DFT results

Q: What does r2SCAN give for Co4Si in P-1?
A: The Co 3d partial density of states at the Fermi level per eV per Co atom is 0.78 and the Si 3p partial density of states at the Fermi level per eV per Si atom is 0.21.

Task: estimate the r2SCAN result for Fe2HfSb in Fm-3m.
Answer: Fe 3d partial density of states at the Fermi level per eV per Fe atom 0.41, Hf 5d partial density of states at the Fermi level per eV per Hf atom 0.11, Sb 5s partial density of states at the Fermi level per eV per Sb atom 0.009 and Sb 5p partial density of states at the Fermi level per eV per Sb atom 0.088

Q: What does r2SCAN give for Cu3CoS4 in I-42m?
A: The Cu 3d partial density of states at the Fermi level per eV per Cu atom is 0.56, the Co 3d partial density of states at the Fermi level per eV per Co atom is 1.17 and the S 3p partial density of states at the Fermi level per eV per S atom is 0.72.

Task: estimate the r2SCAN result for Ir2Cu3 in R-3m.
Answer: Ir 5d partial density of states at the Fermi level per eV per Ir atom 0.98 and Cu 3d partial density of states at the Fermi level per eV per Cu atom 0.15